Calculated properties

compound; symmetry; theory; computed band gap [eV]
CrCuO3; Pnma; r²SCAN+U; 0.00